{"compound": "La2RhAl3", "space_group": "P63/mmc", "method": "DFT (r2SCAN)", "DOS(EF) [per eV per atom]": 0.68}